Calculated properties

* chalcopyrite Ga2AsP: DFT (r2SCAN) unit cell volume 343.0 Å³, number of atoms in the cell 16, volume per atom 21.44 Å³
* NaMgAs (F-43m): DFT (r2SCAN) unit cell volume 274.1 Å³, number of formula units Z 4